{"formula": "ordered Ba1.5Sr0.5ZnWO6", "sg": "No. 160", "case": "substitutional Li impurity at the Sr site, growth conditions most conducive to defect formation", "xc": "r2SCAN with HSE06 band edges", "remark": "further charges may be stable", "E_form (E_F at midgap) [eV]": 1.34}
{"formula": "InSe3", "sg": "P1", "case": "interstitial H, in the growth that favours it most", "xc": "r2SCAN+rVV10 with HSE06 band edges", "remark": "further charges may be stable", "E_form (E_F at midgap) [eV]": 0.93}
{"formula": "Cu3VTe3S", "sg": "R3m", "case": "Pm on Cu's site, in the growth that favours it most", "xc": "r2SCAN with HSE06 band edges", "remark": "further charges may be stable", "E_form (E_F at midgap) [eV]": 2.82}
{"formula": "Al4B6O15", "sg": "No. 146", "case": "Al antisite on the B site, 9b site (0.2, 0.14, 0.66), under growth conditions most favorable to the defect", "xc": "r2SCAN with HSE06 band edges", "remark": "further charges may be stable", "E_form (E_F at midgap) [eV]": 1.62}
{"formula": "TeO2", "sg": "C2/c", "case": "interstitial H, in the growth that favours it most", "xc": "r2SCAN+rVV10 with HSE06 band edges", "E_form (E_F at midgap) [eV]": 0.83}
{"formula": "VScO4", "sg": "No. 63", "case": "vacancy on the vanadium sublattice, growth conditions most conducive to defect formation", "xc": "r2SCAN with HSE06 band edges", "remark": "further charges may be stable", "E_form (E_F at midgap) [eV]": 5.95}
{"formula": "W2BaTeO9", "sg": "No. 4", "case": "vacancy on the Te sublattice, growth conditions most conducive to defect formation", "xc": "r2SCAN with HSE06 band edges", "E_form (E_F at midgap) [eV]": 4.24}
{"formula": "CdCuAgSiS4", "sg": "No. 82", "case": "vacancy on the Ag sublattice, growth conditions most conducive to defect formation", "xc": "r2SCAN with HSE06 band edges", "E_form (E_F at midgap) [eV]": 0.17}
{"formula": "Bi2Mg2Sr", "sg": "No. 164", "case": "vacancy on the Mg sublattice, growth conditions most conducive to defect formation", "xc": "r2SCAN+rVV10 with HSE06 band edges", "E_form (E_F at midgap) [eV]": 0.97}
{"formula": "ZrMo2O8", "sg": "C2/m", "case": "Co on Zr's site, in the growth that favours it most", "xc": "r2SCAN+rVV10 with HSE06 band edges", "remark": "further charges may be stable", "E_form (E_F at midgap) [eV]": 1.95}
{"formula": "ZrO2", "sg": "Pca21", "case": "interstitial Ni, in the growth that favours it most", "xc": "r2SCAN with HSE06 band edges", "remark": "further charges may be stable", "E_form (E_F at midgap) [eV]": 2.63}
{"formula": "Hf2TeS6", "sg": "No. 12", "case": "vacancy on the S sublattice, 4i site at (0.49, 0, 0.74), under the growth conditions most favorable for the defect", "xc": "r2SCAN+rVV10 with HSE06 band edges", "E_form (E_F at midgap) [eV]": 1.30}
{"formula": "SnCaSr", "sg": "No. 62", "case": "native Ca interstitial, growth conditions most conducive to defect formation", "xc": "r2SCAN with HSE06 band edges", "remark": "further charges may be stable", "E_form (E_F at midgap) [eV]": 1.76}
{"formula": "Ba3P2Se8", "sg": "No. 14", "case": "substitutional F impurity at the Se site, crystallographic site 4e at (0.12, 0.55, 0.15), synthesis conditions most favoring the defect", "xc": "r2SCAN+rVV10 with HSE06 band edges", "E_form (E_F at midgap) [eV]": 1.44}
{"formula": "MgS", "sg": "No. 160", "case": "vacancy on the S sublattice, 3a position (0, 0, 0.31), optimal growth conditions for forming this defect", "xc": "r2SCAN with HSE06 band edges", "E_form (E_F at midgap) [eV]": 1.18}
{"formula": "AgNO3", "sg": "No. 161", "case": "vacancy on the Ag sublattice, assuming phase equilibrium with the bulk decomposition products", "xc": "r2SCAN with HSE06 band edges", "remark": "further charges may be stable", "E_form (E_F at midgap) [eV]": 0.25}
{"formula": "burpalite (ZrCaNa2Si2O7F2)", "case": "substitutional N impurity at the O site, crystallographic site 4e at (0.13, 0.65, 0.84), synthesis conditions most favoring the defect", "xc": "r2SCAN with HSE06 band edges", "E_form (E_F at midgap) [eV]": 1.39}
{"formula": "chalcopyrite InCuS2", "case": "substitutional Mg impurity at the In site, growth conditions most conducive to defect formation", "xc": "r2SCAN with HSE06 band edges", "E_form (E_F at midgap) [eV]": 0.31}
{"formula": "InScTe3", "sg": "No. 36", "case": "H in an interstitial position, growth conditions most conducive to defect formation", "xc": "r2SCAN+rVV10 with HSE06 band edges", "E_form (E_F at midgap) [eV]": 1.48}
{"formula": "SrGeTeO6", "sg": "No. 149", "case": "substitutional Cr impurity at the Te site, growth conditions most conducive to defect formation", "xc": "r2SCAN with HSE06 band edges", "remark": "further charges may be stable", "E_form (E_F at midgap) [eV]": 2.45}
{"formula": "monoclinic WZnSr2O6", "case": "vacancy on the O sublattice, crystallographic site 4e at (0.31, 0.24, 0.03), synthesis conditions most favoring the defect", "xc": "r2SCAN with HSE06 band edges", "remark": "The perfect crystal gains by a distortion that a defect or a carrier set off in another calculation, so it is probably unstable at 0 K, and these numbers are for the undistorted form", "E_form (E_F at midgap) [eV]": -0.23}
{"formula": "Ba3SiO5", "sg": "No. 140", "case": "native O interstitial, growth conditions most conducive to defect formation", "xc": "r2SCAN with HSE06 band edges", "remark": "further charges may be stable", "E_form (E_F at midgap) [eV]": 1.22}
{"formula": "pyrite-type MgO2", "case": "substitutional N impurity at the O site, assuming phase equilibrium with the bulk decomposition products", "xc": "r2SCAN with HSE06 band edges", "E_form (E_F at midgap) [eV]": 3.99}
{"formula": "In3GaN4", "sg": "Cm", "case": "interstitial H, in the growth that favours it most", "xc": "r2SCAN with HSE06 band edges", "E_form (E_F at midgap) [eV]": 0.38}